Simulation summary

crystal	space group	method	result
Al2V2O10B3	No. 150	DFT (PBE)	net moment per formula unit 5.00 μB
Sn4SrK2	No. 63	DFT (PBE)	total magnetic moment per formula unit 0.00 μB